Compound, Space group, Functional, Remark, Result
wurtzite CdSe, P63mc, PET-OMAD-S (machine-learned potential), -, cell volume (Z = 2) 112.6 Å³
tetragonal CuNi2PbZn2, P4/nmm, r2SCAN meta-GGA, -, unit cell volume 182.3 Å³; number of atoms in the cell 12
Ti3Ni4P4, Pm, r2SCAN meta-GGA, -, volume of the conventional unit cell (11 atoms) 143.9 Å³
tetragonal CNNbZr, P4/mmm, r2SCAN meta-GGA, -, unit-cell volume (Z = 1) 46.77 Å³
Sn2Si3, C2/m, r²SCANh, -, conventional cell volume 503.6 Å³; number of formula units Z 4
Rb17Na6InAl8F48, Fm-3m, r2SCAN meta-GGA, -, volume of the conventional unit cell (320 atoms) 4826 Å³
monoclinic Ag2CdGeS3Se, Cm, DFT (PBEsol), -, cell volume 368.7 Å³; number of formula units Z 2; volume per atom 23.04 Å³
cubic NaO4Pd3, Pm-3n, r2SCAN meta-GGA, -, unit cell volume 181.9 Å³; number of formula units Z 2
orthorhombic GaPt2Sr3, Cmcm, r2SCAN meta-GGA, -, unit cell volume (Z = 4) 677.5 Å³
hexagonal chromous sulfide, P63/mmc, MACE-MPA-0 (machine-learned potential), doubtful: it relaxed to a cell whose proportions differ from the given one's by over 8%, volume of the unit cell (Z = 2) 57.01 Å³
monoclinic Hf2N4TiZr, P2/m, DFT (PBEsol), -, cell volume (8 atoms) 88.50 Å³
CrNaO6Si2 pyroxene, -, HSE06 hybrid DFT, -, unit cell volume (Z = 4) 421.6 Å³; volume per atom 10.54 Å³
In2GaN3, P-3m1, PW91, -, unit cell volume 72.78 Å³; number of formula units Z 1
tetragonal Ag2CdS4Si, I-42m, r2SCAN meta-GGA, -, volume of the unit cell 357.5 Å³; number of formula units Z 2
Ba2InTaO6, Fm-3m, r²SCAN-L, -, cell volume 576.5 Å³; number of atoms in the cell 40
cubic CdSe4Sn3, Pm-3m, DFT (PBEsol), -, volume of the unit cell (Z = 1) 202.3 Å³; volume per atom 25.29 Å³